According to r²SCAN, monoclinic NaBa2Ca2B3N6 (C2/m) has a magnetic moment per formula unit of 0.00 μB.
At the r²SCAN level, orthorhombic sodium antimonate (Cmcm) shows a magnetic moment of 0.00 μB per formula unit.
At the r²SCAN level, monoclinic TlCoMnS3 (P21/m) shows a net moment of 0.00 μB/formula unit.
At the LDA level, tetragonal Fe2PtPd (I4/mmm) (remark: another spin order may be lower) shows a total spin moment per formula unit of 6.61 μB.
At the PBEsol level, rhombohedral V3Mn2Al2 (R-3m) (remark: other calculations of this phase find no net moment) shows a net moment per formula unit of 0.94 μB.
At the PBE level, orthorhombic Cs2MoRe2As3 (Amm2) shows a magnetic moment per formula unit of 0.00 μB.
According to HSE06, monoclinic LuY2O4F (C2/m) has a net magnetic moment of 0.00 μB/formula unit.
According to r2SCAN+rVV10, orthorhombic Lu2SeS2 (Immm) has a magnetic moment of 0.00 μB/formula unit.
At the r2SCAN+rVV10 level, hexagonal BaTaSe3 (P63/mmc) shows a total spin moment per formula unit of 0.00 μB.
At the BEEF-vdW level, orthorhombic TiRe3Pd10Cu2 (Pmmm) (remark: another spin order may be lower) shows a total spin moment per formula unit of 7.80 μB.
According to r2SCAN+rVV10, Cd4AsPI2 (Pc) has a total magnetization of 0.00 μB per formula unit.
At the r2SCAN+rVV10 level, tetragonal Ni2Ir4GaAl (P4/mmm) (remark: another spin order may be lower) shows a total spin moment of 3.92 μB/formula unit.
According to r²SCAN, triclinic Ti5WO13 (P-1) has a magnetic moment of 0.00 μB/formula unit.
According to r2SCAN+rVV10, monoclinic MnGeBr4 (C2/m) (remark: other calculations of this phase find no net moment) has a net moment of 5.00 μB/formula unit.
At the r²SCAN level, rhombohedral Cu3Fe3O8 (R-3m) shows a total spin moment per formula unit of 1.00 μB.
According to r²SCAN, Rb3ScV2O8 (P-3m1) has a total magnetic moment of 0.00 μB/formula unit.
At the HSE06 level, Tl2GeO3 (C2/c) shows a total magnetic moment of 0.00 μB per formula unit.
At the PBEsol level, monoclinic FeMnS3 (P21/m) (remark: other calculations of this phase find no net moment) shows a net magnetic moment of 3.38 μB/formula unit.
According to r²SCAN, cubic HfFe4Ag (F-43m) has a total magnetization of 9.09 μB per formula unit.
According to PBE, monoclinic lead selenite (Pc) has a total spin moment of 0.00 μB per formula unit.
According to LDA, Ba2MnSi3 (Fmmm) (remark: another spin order may be lower) has a magnetic moment per formula unit of 3.80 μB.
At the r²SCAN level, orthorhombic Er2NiS (Cmcm) (remark: 4f moments left out) shows a net magnetisation per formula unit of 0.00 μB.
At the PBE level, monoclinic BaCrTeSe (P21/m) shows a net moment per formula unit of 0.00 μB.
At the HSE06 level, orthorhombic In2HfO5 (Pnma) shows a magnetic moment of 0.00 μB/formula unit.